Simulation summary

## Tl₂SiS₃ [P1̄]
HSE06 hybrid DFT results
electronic dielectric constant: 6.07
refr. index: 2.46
n_max − n_min: 0.196
sub-bandgap reflectance: 0.179
α_el: 23.2 Å³ per formula unit

## CuMoO₄ (cupric molybdate) [Cmcm]
HSE06 hybrid DFT results
electronic dielectric constant: 3.92
refr. index: 1.98
n_max − n_min: 0.145
sub-bandgap reflectance: 0.108
α_el: 9.01 Å³ per formula unit

## KNaNbOF₅ [Pna2₁]
HSE06 hybrid DFT results
electronic dielectric constant: 2.07
refr. index: 1.44
n_max − n_min: 0.040
sub-bandgap reflectance: 0.032
α_el: 8.88 Å³ per formula unit

## LuBiO4 [P21/c]
r2SCAN meta-GGA results
electronic dielectric constant: 5.64
ε_0 − ε_∞: 20.2
refr. index: 2.37
n_max − n_min: 0.112
sub-bandgap reflectance: 0.166
α_el: 11.4 Å³ per formula unit

## Mg₃CdTe₈ [R3̄]
HSEsol results
electronic dielectric constant: 9.30
frequency of the softest optical mode at the Brillouin-zone center: 46 cm-1
maximum zone-center phonon frequency with LO-TO splitting: 256 cm-1

## FeSO4 [Pnma]
HSE06 hybrid DFT results
electronic dielectric constant: 2.80
refr. index: 1.67
n_max − n_min: 0.011
sub-bandgap reflectance: 0.064
α_el: 6.41 Å³ per formula unit

## Cu₂CdSiSe₂S₂ [Fmm2]
HSE06 hybrid DFT results
electronic dielectric constant: 6.64
refr. index: 2.58
n_max − n_min: 0.080
sub-bandgap reflectance: 0.194
α_el: 25.8 Å³ per formula unit

## LiErS₂ [R3̄m]
r2SCAN meta-GGA results
electronic dielectric constant: 5.32
ε_0 − ε_∞: 12.7
refr. index: 2.31
n_max − n_min: 0.204
sub-bandgap reflectance: 0.156
α_el: 11.2 Å³ per formula unit

## SnNbF₆ [C2/m]
r2SCAN and HSE06 results
remark: has imaginary modes
electronic dielectric constant: 2.48
ε_0 − ε_∞: 21.9
refr. index: 1.58
n_max − n_min: 0.031
sub-bandgap reflectance: 0.050
α_el: 12.0 Å³ per formula unit

## Mn(H2SO4)2(HSO4)2 [P21/c]
r2SCAN+U+rVV10 and HSE06 results
electronic dielectric constant: 2.35
ε_0 − ε_∞: 2.80
refr. index: 1.53
n_max − n_min: 0.072
sub-bandgap reflectance: 0.044
α_el: 21.6 Å³ per formula unit

## Y3ScO6 [R-3]
HSE06 hybrid DFT results
electronic dielectric constant: 3.63
refr. index: 1.91
n_max − n_min: 0.020
sub-bandgap reflectance: 0.097
α_el: 15.7 Å³ per formula unit

## Gd₆WO₁₂ [R3̄]
HSE06 hybrid DFT results
electronic dielectric constant: 4.13
refr. index: 2.03
n_max − n_min: 0.050
sub-bandgap reflectance: 0.116
α_el: 32.6 Å³ per formula unit

## Ba₂GeS₃F₂ [Pnma]
HSE06 hybrid DFT results
electronic dielectric constant: 3.84
refr. index: 1.96
n_max − n_min: 0.123
sub-bandgap reflectance: 0.105
α_el: 21.4 Å³ per formula unit

## CoSbF₅ [C2/c]
r2SCAN+U and HSE06 results
remark: has imaginary modes
electronic dielectric constant: 2.70
refr. index: 1.64
n_max − n_min: 0.115
sub-bandgap reflectance: 0.059
α_el: 8.11 Å³ per formula unit
highest polar longitudinal optical phonon frequency: 586 cm-1

## PrTm₃S₆ [P2₁/m]
HSE06 hybrid DFT results
electronic dielectric constant: 6.04
refr. index: 2.46
n_max − n_min: 0.034
sub-bandgap reflectance: 0.178
α_el: 34.5 Å³ per formula unit

## C6H6CaCl2N2O [Pc]
r2SCAN and r2SCAN+rVV10 results
electronic dielectric constant: 2.65
ε_0 − ε_∞: 1.51
refr. index: 1.63
n_max − n_min: 0.207
sub-bandgap reflectance: 0.057
α_el: 19.8 Å³ per formula unit